Computed values

| compound | symmetry | method | result |
|---|---|---|---|
| La5 Mg2 Ru3 | I2₁3 | r²SCAN | transverse contraction ratio 0.39; ρ 6.81 g/cm^3; bulk modulus 55.9 GPa; longitudinal sound velocity vL 3.27 km/s |
| Ca2 Ni4 Rh1 Sb3 | P-4m2 | r²SCAN | transverse contraction ratio 0.38; ρ 7.05 g/cm^3; bulk modulus 97.2 GPa |